Within r²SCAN+rVV10, triclinic Cl2 F5 Sb1 (P-1, no. 2) is found to have a B0 of 17 GPa. Within r²SCAN, triclinic Ca3 Ga3 N5 (P-1, no. 2) is found to have a B0 of 110 GPa.